DFT results

orthorhombic Ni3PtCuCo3 (Fmmm, no. 69) by r²SCAN (remark: another spin order may be lower) → total spin moment per formula unit 8.11 μB
rhombohedral Ni5Ba6O15 (R32, no. 155) by r²SCAN (remark: the magnetic order is undecided) → total spin moment per formula unit 2.00 μB
orthorhombic NiCo2 (Cmcm, no. 63) by r²SCAN → total spin moment per formula unit 4.33 μB
trigonal Pt2CeSrAs2 (P-3m1, no. 164) by r²SCAN → total spin moment per formula unit 0.83 μB
orthorhombic GaPtLa (Pnma, no. 62) by r²SCAN → total spin moment per formula unit 0.00 μB
hexagonal Ba7SiO13B3Br (P6_3mc, no. 186) by r2SCAN+rVV10 → total spin moment per formula unit 0.00 μB
orthorhombic GdSi (Pnma, no. 62) by r2SCAN0 → total spin moment per formula unit 7.77 μB
W2CrMn3 (R-3m) by PBEsol → total spin moment per formula unit 0.48 μB
hexagonal Y5CAs3 (P6_3/mcm, no. 193) by r²SCAN → total spin moment per formula unit 0.00 μB
rhombohedral CoMo (R-3m, no. 166) by PBE (remark: not the ground state) → total spin moment per formula unit 0.55 μB
cubic AlFeCo2 (Fm-3m, no. 225) by optB88-vdW → total spin moment per formula unit 4.94 μB
cubic GaPd2Si (Fm-3m, no. 225) by r²SCAN → total spin moment per formula unit 0.00 μB
rhombohedral Li4B12H12Cl2 (R-3, no. 148) by r2SCAN+rVV10 → total spin moment per formula unit 0.00 μB
trigonal Fe12CN2 (P312, no. 149) by r²SCAN → total spin moment per formula unit 31.83 μB
trigonal Li2ErLaSi2 (P-3m1, no. 164) by PBEsol (remark: another spin order may be lower) → total spin moment per formula unit 2.80 μB
orthorhombic PbMo3O8 (Immm, no. 71) by HSE06 (remark: another spin order may be lower) → total spin moment per formula unit 4.00 μB
monoclinic Co2Cs2As2O7 (Cm, no. 8) by r²SCAN → total spin moment per formula unit 0.00 μB
orthorhombic AgSe2 (Pnnm, no. 58) by r²SCAN → total spin moment per formula unit 0.00 μB
Yb2SbF7 (Cmcm) by PBE → total spin moment per formula unit 0.00 μB
tetragonal PtLiK (P4/nmm, no. 129) by r2SCAN+rVV10 → total spin moment per formula unit 0.00 μB
tetragonal Bi2Sr4O (I4mm, no. 107) by r2SCAN0 → total spin moment per formula unit 0.00 μB
LiMoO3F (C2/m) by HSE06 → total spin moment per formula unit 0.00 μB
orthorhombic CrCaRbF5 (Pmmm, no. 47) by r2SCAN+U+rVV10 → total spin moment per formula unit 0.00 μB
NiCoPt2 (Cmmm) by PBEsol → total spin moment per formula unit 3.33 μB
CuS (R3m) by PBEsol → total spin moment per formula unit 0.00 μB
Nb10FeCo (I4/mmm) by vdW-DF2 (remark: another spin order may be lower) → total spin moment per formula unit 0.80 μB
Sc11ZrCo7B16 (P6/mmm) by r²SCAN (remark: the magnetic order is undecided) → total spin moment per formula unit 9.82 μB
CuCr2O4 (I41md) by r²SCAN → total spin moment per formula unit 0.00 μB
cubic ZnTa (Fd-3m, no. 227) by r²SCAN → total spin moment per formula unit 0.00 μB
tetragonal CdFeGe2As4 (I-4, no. 82) by HSE06 (remark: another spin order may be lower) → total spin moment per formula unit 4.00 μB
monoclinic Fe2Mn2Cd3Li5Rb7Se14 (Cm, no. 8) by r2SCAN+rVV10 → total spin moment per formula unit 0.00 μB
orthorhombic Ni2Gd2Mg3 (Cmmm, no. 65) by PBEsol (remark: other calculations of this phase find no net moment) → total spin moment per formula unit 14.38 μB